rhombohedral Sb2Te3 (0001) with a D019 Ti3Al (0001) overlayer | r²SCAN+rVV10 (remark: this method failed a lab check: work of separation) | W_sep: 1.54 J m⁻²